- cubic BiCsO<sub>3</sub>Sr [P2<sub>1</sub>3, #198]: r²SCAN shear modulus μ 9 GPa, E 25 GPa
- orthorhombic BrCs<sub>4</sub>H<sub>3</sub> [Pmmm, #47]: GGA-PBEsol Voigt–Reuss–Hill shear modulus 6.46 GPa, E<sub>VRH</sub> 16.14 GPa, Poisson's ratio (Hill) 0.250, polycrystalline P-wave velocity 2.346 km s⁻¹, transverse sound velocity v<sub>t</sub> of the polycrystalline aggregate 1.355 km s⁻¹, Debye temperature from elastic wave velocities 135.3 K
- triclinic P<sub>2</sub>SbSe<sub>3</sub>Y<sub>6</sub> [P-1, #2]: HISS D(E) averaged from about 0.4 eV below to about 0.4 eV above E<sub>F</sub> 0.262 states/eV per atom
- P4/mmm Ba2Nb5O9(001) on Pmc21 ScAlN2(110) [wurtzite (10-10)]: r2SCAN+rVV10 (remark: this method failed a lab check: work of separation) work of interfacial separation 1.59 J/m²
- monoclinic Cl<sub>5</sub>CsSnZn [C2/c, #15]: r2SCAN+rVV10 energy above the convex hull 61 meV per atom, atomisation energy per atom 3.13 eV/atom, ρ<sub>calc</sub> 3.21 g cm⁻³, formation energy with SOC -1.560 eV/atom
- monoclinic AuPtSb [C2/m, #12]: r²SCAN electron occupation of the 5p subshell per antimony atom 3.2, Sb 5p-band center vs. E<sub>F</sub> (occupied states) -4.09 eV
- Ti6CoZn [I4/mmm]: r²SCAN magnetic moment 0.00 Bohr magnetons per atom
- tetragonal La<sub>4</sub>Se<sub>3</sub>Zn [I4/mmm, #139]: r2SCAN+rVV10 worst-axis resistivity scaling figure of merit ρ<sub>0</sub> × λ 44.8 ×10⁻¹⁶ Ω m²
- BaSrAgSb [F-43m], on the lattice of BaSrAgBi: HSE photon energy at which the absorption coefficient reaches 10 μm⁻¹ 0.867 eV, R(589 nm) 26.75 %, refractive index at 589 nm 2.402, Im(ñ) at 589 nm 1.242, refractive index at 193 nm 0.949, Im(ñ) at 193 nm 1.562
- monoclinic MnNa<sub>2</sub>NiO<sub>4</sub> [P2/m, #10]: r2SCAN+U m<sub>e</sub>* along b 0.89 m₀, electron effective mass at 2° from [101] 1.7 m₀, conduction-band effective mass along the [10−1] axis 4.1 m₀
- orthorhombic B<sub>2</sub>Cs<sub>2</sub>LiNdO<sub>6</sub> [Pbcm, #57]: r²SCAN centre of the most intense infrared absorption band 1255 cm^-1, absolute infrared intensity of the most intense band 1215 km/mol, total intensity of the IR-active modes 7000 km/mol, max. polar LO freq. 1358 cm^-1
- monoclinic ScTe<sub>4</sub>Y<sub>2</sub> [C2/m, #12]: r2SCAN+rVV10 distance between the nearest scandium and tellurium atoms 2.92 Å, distance between the nearest yttrium and tellurium atoms 3.03 Å